First-principles data

Crystal	Space group	Method	Bulk modulus [GPa]
MnTi2N2	P4/nmm	r²SCAN	206